First-principles data

Task: estimate the DFT (r2SCAN) result for BaCaGa₄O₈ (Imm2) (temperature: 300, carriers: electrons, doping: 19).
Answer: ratio of the best axis's peak power factor with electrons at 300 K by AMSET to the worst axis's at that doping 1.2, peak figure of merit with electrons at 300 K for an assumed lattice 0.08, electrons' deformation potential 2.4 eV, electronic permittivity, as AMSET was given it 3.3, static permittivity, as AMSET was given it 11.2 and polar phonon's effective energy 42 meV